Compound, Symmetry, Functional, F_vib including zero-point energy at 50 K [meV/atom], F_vib including zero-point energy at 100 K [meV/atom], F_vib including zero-point energy at 200 K [meV/atom], F_vib including zero-point energy at 298 K [meV/atom], F_vib including zero-point energy at 600 K [meV/atom], F_vib including zero-point energy at 1000 K [meV/atom]
Cu3P2S8, P-3m1, r2SCAN+rVV10, 44, 41, 24, -2, -121, -337
EuBi2O4I, P4/mmm, r2SCAN meta-GGA, 44, 40, 23, -4, -125, -343